r²SCAN gives Ti2WGe2 [P4/mbm] a magnetic moment of 0.00 μB/formula unit.
GGA-PBEsol predicts that ZrMnIr2 [No. 225] has a net moment per formula unit of 4.87 μB.
r²SCAN predicts that Zr2Au3 [No. 139] has a net moment of 0.00 μB/formula unit.
r²SCAN gives NaIr(HF2)2F2 [No. 12] a magnetic moment of 0.00 μB/formula unit.
r²SCAN predicts that ZrCo5B2 [No. 71] has a magnetic moment of 5.97 μB/formula unit.
r2SCAN+rVV10 gives Nb4SnTe [No. 99] a net magnetic moment of 0.00 μB per formula unit.
DFT-LDA gives Mo2CrWMn2Al2 [No. 115] (remark: another spin order may be lower) a total magnetic moment per formula unit of 1.51 μB.
r²SCAN predicts that CaCdO2 [No. 227] has a total spin moment of 0.00 μB per formula unit.